SnZn3SeTe3 (No. 160) by PET-OMAD-S (machine-learned potential) -> unit-cell volume (hexagonal axes, Z = 3) 613.7 Å³
CuFeSiO4 (No. 82) by r2SCAN+rVV10 -> cell volume V 171.6 Å³, number of formula units Z 2, volume per atom 12.26 Å³
Ag2Ti8N9 (No. 164) by r2SCAN -> unit cell volume (Z = 1) 201.2 Å³
MgS (No. 59) by SCAN+rVV10 -> volume of the conventional unit cell 288.2 Å³, number of formula units Z 6
ZnHgS2 (No. 115) by PBEsol -> unit cell volume (4 atoms) 88.60 Å³
TlTaS3 (Pnma) by vdW-DF-cx -> unit-cell volume 449.6 Å³, number of atoms in the cell 20, volume per atom 22.48 Å³
RhAl (No. 62) by r2SCAN -> volume of the conventional unit cell (8 atoms) 115.0 Å³
Al4SiO8 (C2/m) by r2SCAN -> volume of the unit cell 247.0 Å³, number of atoms in the cell 26
Sr4HgCdPb2 (No. 123) by r2SCAN -> volume of the unit cell 266.8 Å³, number of formula units Z 1, volume per atom 33.35 Å³
Pb6ZnSnSe3Te5 (Amm2) by GFN1-xTB (tight binding) -> unit cell volume 876.3 Å³, number of formula units Z 2
rocksalt CrC by r2SCAN -> unit cell volume (8 atoms) 70.86 Å³, volume per atom 8.857 Å³
UCu2Si2 (No. 139) by SevenNet-l3i5 (machine-learned potential) -> unit cell volume 154.8 Å³, number of formula units Z 2
InBi (No. 191) by r2SCAN -> conventional cell volume 60.28 Å³, number of formula units Z 1
Li3IrB2C2 (No. 166) by r2SCAN -> volume of the unit cell (hexagonal axes, 24 atoms) 216.2 Å³
Al3As3Si3Se2S (No. 157) by HSE06+D3 -> unit-cell volume 285.3 Å³, number of atoms in the cell 12, volume per atom 23.77 Å³
Sc4RhPd2 (No. 166) by r2SCAN -> unit cell volume (hexagonal axes) 408.0 Å³, number of formula units Z 3
NaAg2ScCl6 (No. 146) by MACE-MPA-0 (machine-learned potential) -> unit-cell volume (hexagonal axes, Z = 3) 751.1 Å³, volume per atom 25.04 Å³
stishovite (SiO2) by BKS (force field) -> unit cell volume 45.75 Å³, number of formula units Z 2
Ti2SnN (No. 194) by r2SCAN -> conventional cell volume 116.0 Å³, number of atoms in the cell 8
SrMg2As2 (No. 139) by r2SCAN -> unit-cell volume 244.2 Å³, number of formula units Z 2
NbMo3N4 (C2/m) by PET-OMAD-S (machine-learned potential) -> unit cell volume 160.2 Å³, number of formula units Z 2
MgPd2Zn3 (No. 191) by vdW-DF-C09 -> unit cell volume 94.00 Å³, number of formula units Z 1
NbO2F (C2/c) by r2SCAN -> unit-cell volume (32 atoms) 435.2 Å³
FrCrMo2O8 (P-3m1) by r2SCAN+U -> volume of the unit cell 232.0 Å³, number of formula units Z 1
BaCaTiSnO6 (No. 216) by PBEsol -> conventional cell volume 508.7 Å³, number of atoms in the cell 40
KSbO2 (C2/c) by PET-MAD-S 1.6 (machine-learned potential) -> cell volume 297.0 Å³, number of formula units Z 4
W3MoO12 (No. 75) by r2SCAN -> volume of the unit cell (16 atoms) 216.7 Å³, volume per atom 13.54 Å³
ScTiNbAu (No. 99) by PBEsol -> cell volume V (Z = 1) 71.06 Å³
CoAu (No. 123) by PBE -> unit cell volume (Z = 1) 29.17 Å³
Pr (P63/mmc) by PBEsol -> volume of the conventional unit cell (2 atoms) 45.74 Å³
ZrNiCuAl (F-43m) by TPSS -> unit cell volume 231.0 Å³, number of atoms in the cell 16
Ni2Co3Pd (No. 187) by HSE06 (remark: doubtful: the run may have ended in a false, metastable or unconverged electronic or spin state) -> cell volume V (Z = 1) 71.90 Å³